Computed values

formula	space group	method	remark	result
A15 Nb3Ge	-	HSE06+D3	-	M_tot per f.u. 0.71 μB
RuSe2	Pa-3, #205	r2SCAN+rVV10	-	total spin moment 0.00 μB/formula unit
CsTlNbCl6	C2/c, #15	r2SCAN+rVV10	-	net moment 1.00 μB/formula unit
Sc2PdPt	P4/mmm, #123	DFT (r2SCAN)	-	magnetic moment per formula unit 0.00 μB
Mn2FeAl5	Amm2, #38	hybrid DFT (HSE06)	another spin order may be lower	net moment per formula unit 8.06 μB
NiTe	R3m, #160	r2SCAN+rVV10	-	magnetic moment per formula unit 0.00 μB
Tl2SeS	Fmmm, #69	r2SCAN+rVV10	-	magnetic moment per formula unit 0.00 μB
Bi2SnTe2	R-3m, #166	DFT (r2SCAN)	-	net magnetisation 0.00 μB per formula unit
Rh3Co3Ru2	P2/m	DFT (PBEsol)	another spin order may be lower	total magnetic moment 3.15 μB per formula unit
RaSiN2	Cmce, #64	r2SCAN+D4	-	total magnetic moment 0.00 μB/formula unit
Sc3CuN	Pm-3m, #221	DFT (r2SCAN)	-	magnetic moment 1.18 μB per formula unit
Sn5S6	C2/m, #12	r2SCAN+rVV10	-	net magnetic moment 0.00 μB/formula unit
Ti5N4	C2/m, #12	DFT (r2SCAN)	-	M_tot per f.u. 0.00 μB
BaBeSiO4	F-43m	DFT (r2SCAN)	-	magnetic moment 0.00 μB per formula unit
chalcopyrite CuGaTe2	-	DFT (PBEsol)	-	magnetic moment 0.00 μB per formula unit
beta-PbO2	P42/mnm	hybrid DFT (HSE06)	-	total spin moment per formula unit 0.00 μB
K2FeP2O7	P-421m, #113	r2SCAN+U	-	net magnetisation 0.00 μB per formula unit
NaAlSiO4	Pca21	DFT (r2SCAN)	-	magnetic moment 0.00 μB/formula unit
LiAlMo2O8	P-1, #2	r2SCAN+rVV10	-	net magnetisation 0.00 μB per formula unit
Hf2FeCu	Fm-3m, #225	DFT (PBEsol)	-	net moment 0.30 μB/formula unit
K2Ba2(O2)3	C2/m, #12	HSEsol	-	magnetic moment per formula unit 0.00 μB
Mn2Fe2PdNi3	C2/m, #12	DFT (PBEsol)	-	total magnetic moment 0.00 μB per formula unit
akimotoite (MgSiO3)	R-3	DFT (r2SCAN)	-	magnetic moment 0.00 μB/formula unit
NaCl-type SnAs	-	DFT (r2SCAN)	-	magnetic moment 0.00 μB per formula unit